DFT results

HgBe2In2Cl6 in P-1, no. 2
functional: r²SCAN+rVV10
E_exf (unrelaxed layer): 20.9 meV Å⁻²
basal spacing of the crystal: 3.69 angstrom
d_min (interlayer, atom to atom): 3.41 angstrom